Computed values

## K3CrPu2Te6 (potassium chromium plutonium telluride) (C2/m)
r2SCAN+rVV10 results
calculated minimum direct band gap: 0.19 eV
calculated band gap with SOC: 0.00 eV

## chalcopyrite CuAlSe2
r2SCAN meta-GGA results
Froehlich coupling parameter of the electron polaron: 0.223
stabilisation energy of the electron polaron: 9.2 meV
polaron-renormalized electron effective mass: 0.16 m_e
hole Fröhlich coupling constant: 0.490
hole-polaron binding energy Eb: 20 meV
average LO phonon energy: 41 meV

## CaMgHgCl6 (calcium magnesium mercury chloride) (P-31c)
r2SCAN+rVV10 results
ΔE_hull: 29 meV/atom
cohesion energy: 3.34 eV/atom
calculated density: 3.59 g/cm3
formation enthalpy with spin-orbit coupling: -1.927 eV/atom

## RbNa2NpBr6 (rubidium sodium neptunium bromide) (R3)
r2SCAN+rVV10 results
minimum sodium–bromine bond distance d_min: 2.89 Å
minimum neptunium–bromine bond distance d_min: 2.91 Å
minimum rubidium–bromine bond distance d_min: 3.31 Å

## Ge2 Sb1 Sc5 (I4/mcm)
r2SCAN meta-GGA results
on-site magnetic moment m_Ge: -0.03 μ_B
on-site magnetic moment m_Sb: -0.05 μ_B

## Rb2ZrBr4F2 (C2/m)
r2SCAN+rVV10 results
Rb 4p PDOS per atom integrated over occupied states: 6.0
centre of gravity of the occupied Rb 4p states with respect to the top of the valence band: -9.11 eV
Zr 4d PDOS per atom integrated over occupied states: 1.9
centre of gravity of the occupied Zr 4d states with respect to the top of the valence band: -3.04 eV
Br 4p PDOS per atom integrated over occupied states: 5.5
centre of gravity of the occupied Br 4p states with respect to the top of the valence band: -1.33 eV

## Sr2LuUO6 (strontium lutetium uranium oxide) (Fm-3m)
r2SCAN+U results
formation enthalpy: -3.49 eV/atom

## downeyite (SeO2), v_O, 8h site at (0.06, 0.83, 0), under the most favorable growth conditions for the defect
r2SCAN+rVV10 with HSE06 band edges results
remark: further charges may be stable; The perfect crystal gains by a distortion that a defect or a carrier set off in another calculation, so it is probably unstable at 0 K, and these numbers are for the undistorted form
ΔEf(q = +2) with the Fermi energy at the VBM: -2.04 eV
ΔEf(q = +1) with the Fermi energy at the VBM: -0.63 eV
ΔEf(q = 0) with the Fermi energy at the VBM: 1.02 eV

## (201) F1 O1 Y1 surface (Pnma), terminated by OF over O, from the bulk band edges
r2SCAN meta-GGA results
E_vac − E_VBM: 6.88 eV

## MgRh3Ga2 (P-3m1)
r2SCAN meta-GGA results
resistivity–mean free path product along the worst axis: 25.7 ×10⁻¹⁶ Ω m²

## MgTiN2 (magnesium titanium nitride) (Pmc21)
HSE06 hybrid DFT results
calculated VBM–CBM gap: 1.67 eV

## ScCuB (scandium copper boride) (Cmcm)
r2SCAN meta-GGA results
formation enthalpy: -0.51 eV/atom